First-principles data

Formula	Symmetry	System	Functional	Remark	Result
Er2FeSi2	C2/m	-	DFT-HSE06	4f levels left out	calculated band gap 0.00 eV
vacancy-ordered double perovskite rubidium hexabromostannate	Fm-3m, No. 225	on the r2SCAN+rVV10 structure	DD-r2SCANH with spin-orbit coupling	-	calculated least direct gap 3.37 eV
LaNiP	P63/mmc, No. 194	-	DFT-r2SCAN	-	nearest neighbours (Ni–P) 2.32 Å; nearest neighbours (La–Ni) 3.09 Å; nearest neighbours (La–P) 3.10 Å
L12 scandium trialuminide	-	-	DFT-r2SCAN	metallic, and in good metals electrons carry most of the heat	electronic thermal conductivity by Wiedemann Franz at 300 K 120 W/(m K); bulk over shear modulus 1.18; longitudinal sound speed 8.09 km/s; transverse sound speed 5.10 km/s; mean sound speed 5.61 km/s; Debye temperature 649 K; minimum lattice thermal conductivity 1.5 W/(m K)
Tl2OsO2F4	C2/m, No. 12	-	r2SCAN shifted to the HSE06 gap	-	onset of direct absorption at 1 per μm 3.14 eV; calculated onset above band gap 0.42 eV; onset of direct absorption at 10 per μm 4.61 eV; direct absorption at 589 nm 0.00 per μm; efficiency of an ideal solar cell 0.5 μm thick by direct absorption 1.9 %
CaPtO3	P6322, No. 182	-	evGW0@r2SCAN	-	calculated band gap 4.58 eV
Fe3Al5O12	C2/m	-	r2SCAN+U	-	mean Bader charge (Fe) 1.85 e; mean Bader charge (Al) 2.59 e; mean Bader charge (O) -1.54 e
Ge2As2Te5	P-3m1, No. 164	-2.25% uniaxial strain along [11-20]	DFT (LDA)	without LO-TO splitting	highest zone-center phonon frequency 199 cm⁻¹
TbSb3S6	P21/m	-	r2SCAN+rVV10 shifted to the HSE06 gap	-	refractive index at long wavelengths 3.02; electronic permittivity 9.11; refractive index at 589 nm 3.47; birefringence at long wavelengths 0.270; birefringence at 589 nm 0.422; onset of direct absorption at 1 per μm 2.00 eV
Fe5O7	Cm, No. 8	-	r2SCAN+U shifted to the HSE06 gap	-	refractive index at 589 nm (at 29° from a) 1.83; refractive index at 589 nm (at 14° from c) 2.69; refractive index at 589 nm (along b) 2.82
Na3Ag3Sb2	R-3m, No. 166	-	PET-OMat-S (machine-learned potential)	-	lowest optical phonon at the zone centre (negative if imaginary) 34.95 cm⁻¹
spinel CdSc2Se4	-	-	DFT-r2SCAN	-	net magnetic moment 0.00 μB per atom
Mg3Y3IrZn2	P31m, No. 157	neutral vacancy on the zinc sublattice, 27-atom cell, from the pure elements	DFT-PBEsol	-	formation energy 0.99 eV
K3CeY2Se6	C2/m	at 300 K	r2SCAN+rVV10	-	lattice thermal conductivity within one 100 nm grain (a) 3.5 W/(m K); lattice thermal conductivity within one 100 nm grain (b) 3.1 W/(m K); lattice thermal conductivity within one 100 nm grain (c) 1.8 W/(m K)
monoclinic hafnia	P21/c, No. 14	complex of a magnesium atom occupying a hafnium lattice site and a strontium atom occupying a hafnium lattice site	DFT-HSE06	Mg_Hf–Sr_Hf(-4) may not be converged	binding energy (positive if they attract) (Fermi level at mid-gap) -0.62 eV; binding energy (positive if they attract) (Fermi level at the conduction band's bottom) -0.62 eV
ZnAl2O4 spinel	Fd-3m	Zn migration by the interstitial mechanism, charge: 2, path: the easiest	HSE06 on a learned potential's paths	-	migration barrier 0.32 eV